Simulation summary

Task: estimate the HSEsol result for TiCu2Si (P4/mmm, No. 123).
Answer: conventional cell volume (4 atoms) 51.69 Å³

Q: What does r2SCAN give for MoRe3Al2 (P4mm, No. 99)?
A: The conventional cell volume (6 atoms) is 86.94 Å³ and the volume per atom is 14.49 Å³.

Task: estimate the r2SCAN result for Co8Pt (I4/mmm, No. 139).
Answer: unit cell volume (Z = 2) 206.1 Å³

Q: What does r2SCAN give for TbZn3 (Pnma)?
A: The unit cell volume is 288.6 Å³, the number of atoms in the cell is 16 and the volume per atom is 18.04 Å³.

Task: estimate the HSE06 result for ordered CdSe0.25S0.75 (Amm2, No. 38).
Answer: volume of the conventional unit cell (16 atoms) 443.7 Å³ and volume per atom 27.73 Å³

Q: What does r2SCAN-L give for ordered In0.75Ga0.25P0.5Sb0.5 (C2/m, No. 12)?
A: The unit-cell volume (16 atoms) is 377.8 Å³ and the volume per atom is 23.61 Å³.

Q: What does r2SCAN give for RbK2Cu2F7 (I4/mmm, No. 139)?
A: The cell volume V is 348.5 Å³, the number of formula units Z is 2 and the volume per atom is 14.52 Å³.

Q: What does r2SCANh give for KLaF4 (I41/amd, No. 141)?
A: The volume of the unit cell is 406.8 Å³ and the number of atoms in the cell is 24.

Q: What does rSCAN give for Rh3Al5 (P-6m2, No. 187)?
A: The cell volume is 116.5 Å³, the number of atoms in the cell is 8 and the volume per atom is 14.56 Å³.

Q: What does r2SCAN give for Rb2PdO2 (Immm)?
A: The conventional cell volume (Z = 2) is 178.9 Å³.

Task: estimate the SevenNet-l3i5 (machine-learned potential) result for Zn2CdMn3Te6 (P312, No. 149) (remark: not the ground state).
Answer: unit cell volume 299.3 Å³ and number of atoms in the cell 12

Q: What does r2SCAN give for Co4Ni3Pd (Amm2, No. 38)?
A: The cell volume (16 atoms) is 180.6 Å³.

Q: What does PBEsol give for Ga3As2Sb (C2)?
A: The unit cell volume (Z = 4) is 588.2 Å³ and the volume per atom is 24.51 Å³.

Task: estimate the r2SCAN result for MgZn2O3 (Cmc21, No. 36).
Answer: unit cell volume (24 atoms) 283.4 Å³

Task: estimate the PBE result for PbBi2SnO6 (P4/mmm, No. 123).
Answer: unit cell volume (10 atoms) 166.0 Å³ and volume per atom 16.60 Å³

Q: What does PBEsol give for PdIrCo4Pt2 (P2/m, No. 10)?
A: The volume of the conventional unit cell (8 atoms) is 102.8 Å³.